DFT (r2SCAN) predicts that Bi incorporated on the Sb sublattice in Y$_{2}$SbTe in P4/mmm, no. 123 (site fraction 1/8) (remark: doubtful) has an electronic DOS in a window of about ±0.4 eV centered on the Fermi energy of 0.360 states/eV per atom. r2SCAN + SOC gives Co$_{8}$TiSc$_{3}$ in R3m, no. 160 a MAE/V of -0.061 MJ/m³, a magnetocrystalline anisotropy (MCA) of -0.0068 meV per magnetic atom and a μ₀M_spin of 0.59 T. r2SCAN+rVV10 with HSE06 band edges predicts that a Te-on-Sb antisite defect in LaSb$_{3}$Te$_{6}$ in P2$_{1}$/m, no. 11 (Wyckoff position 2e at (0.95, 0.25, 0.69)) has an unpaired electron count at charge +1 of 0.00, an unpaired electron count at charge 0 of 1 and an unpaired electron count at charge -1 of 0.00. r2SCAN+rVV10 predicts that C$_{18}$H$_{12}$ in P2$_{1}$/c, no. 14 has an electron band mass of 3.70 m0.